DFT results

## GaPSeS3 (P21/c)
r²SCAN+rVV10 results
total magnetic moment: 0.00 μB per formula unit

## Sr2IrO3 (Immm, no. 71)
r2SCAN results
net magnetic moment: 0.00 μB per formula unit

## LiCoGe2 (Cmcm)
r2SCAN results
total magnetic moment: 0.00 μB per formula unit

## Ti2CoCu (I4/mmm, no. 139)
r2SCAN results
remark: another spin order may be lower
total spin moment per formula unit: 1.18 μB

## FePtF5 (P-1, no. 2)
r²SCAN+U results
total spin moment: 0.00 μB/formula unit

## LiMoF4 (P2/m)
r²SCAN+U results
total magnetic moment: 0.00 μB per formula unit

## V2Ir2Ge7Si2 (Imm2, no. 44)
HSE06 results
net magnetic moment: 0.00 μB per formula unit

## rock salt AgF (Fm-3m, no. 225)
r2SCAN results
total magnetic moment: 0.00 μB/formula unit

## LaCrO3 (Pm-3m, no. 221)
PBE results
remark: not the ground state
total spin moment: 3.0 μB per formula unit

## SrBi3O6 (R-3)
r2SCAN results
total magnetic moment: 1.0 μB per formula unit

## RbAgRh2S4 (P-3m1, no. 164)
HSE06 results
total magnetic moment per formula unit: 0.00 μB

## Sr16PdCr7W8O48 (P-1)
r²SCAN+U results
net moment per formula unit: 14.00 μB

## Sr6CrTi5IrV11O48 (P1)
r2SCAN results
net moment per formula unit: 0.00 μB

## Cu3FeSnS5 (C222)
r2SCAN results
total spin moment: 0.00 μB per formula unit

## Rh2Cu3 (I4/mmm)
HSE06 results
remark: doubtful; another spin order may be lower
total magnetic moment per formula unit: 2.30 μB

## NbVF6 (I4/mmm, no. 139)
PBEsol+SOC results
net moment: 0.00 μB/formula unit

## Mn3FeNi2Al6 (Cmmm, no. 65)
PBEsol results
remark: another spin order may be lower
magnetic moment: 5.64 μB/formula unit

## CoRhO4 (P2/m)
rVV10 results
total magnetic moment: 0.86 μB per formula unit

## YAgSn2Se4 (Cmmm, no. 65)
r2SCAN results
net magnetisation per formula unit: 0.00 μ_B

## LiMg2InF8 (P2/c, no. 13)
r2SCAN results
total magnetic moment per formula unit: 0.00 μB

## CaCu2P2 (I4/mmm, no. 139)
r²SCAN+rVV10 results
net magnetic moment: 0.00 μB per formula unit

## KAlO2 (I-42d, no. 122)
r2SCAN results
magnetic moment per formula unit: 0.00 μB

## FeCoAu2 (P4/nmm, no. 129)
r2SCAN results
remark: the magnetic order is undecided
net magnetisation per formula unit: 5.05 μ_B

## Ti9C2O4 (P-3c1, no. 165)
r2SCAN results
total magnetic moment: 0.00 μB/formula unit

## Cs2AgP2O7 (Cc, no. 9)
r2SCAN results
magnetic moment: 0.00 μB/formula unit

## FeVSe4 (Cm, no. 8)
r²SCAN+rVV10 results
total magnetic moment per formula unit: 0.87 μB

## spinel Mg2GeO4
HSE06 results
total magnetic moment: 0.00 μB per formula unit

## Fe4CoPb2 (R-3m, no. 166)
r2SCAN results
remark: another spin order may be lower
magnetic moment per formula unit: 11.64 μB

## Y6Mg7Ga8O28 (P-1, no. 2)
r2SCAN results
net magnetic moment: 0.00 μB/formula unit

## W5Ga2C4 (P-6m2)
r2SCAN results
net moment per formula unit: 0.00 μB

## LiMnVF6 (P42nm, no. 102)
PBE results
magnetic moment per formula unit: 3.00 μB

## NiFe (Pm-3m, no. 221)
PBE results
magnetic moment: 3.51 μB per formula unit